Simulation summary

When intermetallic V2Pd3Au2 (#2) is calculated with DFT (r2SCAN), the max. atomic-sphere spin moment m_s is 1.73 μ_B.
When SnZnCuLiS2Se2 (#1) is calculated with ωB97X (remark: doubtful: the cell isn't fully relaxed), the cell volume per atom is 22.3 Å3/atom.
We ran r²SCAN + spin-orbit coupling on Bi4GeS7 (#8) (remark: The undoped crystal's own electrons and holes change the coefficient by 10 μV/K or more up to 10¹⁹ per cm³ at 600 K and up to 10²⁰ at 900 K, and the second set's often at heavier doping and lower temperature too. Those values, of which some even have their sign reversed, hang on the gap, and on giving electrons and holes the same relaxation time. r2SCAN usually makes a gap too narrow. HSE06 gives these bands a gap of 0.56 eV) and found that its 300 K undoped thermopower along the axis of third-highest σ is 46 uV/K, its 600 K undoped thermopower along the axis of third-highest σ is 136 uV/K and its 900 K undoped thermopower along the axis of third-highest σ is 140 uV/K.
We ran r²SCAN+rVV10 on sodium lithium selenide (NaLiSe) (#62) and found that its density is 3.14 g cm⁻³, its energy above the convex hull of competing phases is -20 meV per atom and its E_coh per atom is 3.17 eV per atom.
When C14H12MnN6O6 (#14) is calculated with hybrid DFT (HSE06), the theoretical lowest direct bandgap is 3.03 eV.
We ran hybrid DFT (HSE06) on RhPd4Ni4 (I4/mmm) and found that its net magnetization is 0.67 μB/atom.
When Mg3MoP4 (Pmn21) (+1% uniaxial strain along [100]) is calculated with DFT (PBEsol), the lowest zone-center optical phonon frequency (negative if imaginary) is 46.62 cm⁻¹.
When electrons as charge carriers in barium bismuth niobium oxide (Ba2BiNbO6) (#148) is calculated with r²SCAN + spin-orbit coupling, the S (300 K, doping 1e+18 cm⁻³) is -508 uV/K, the S (300 K, doping 1e+19 cm⁻³) is -312 uV/K, the S (300 K, doping 1e+20 cm⁻³) is -138 uV/K and the S (300 K, doping 1e+21 cm⁻³) is -46 uV/K.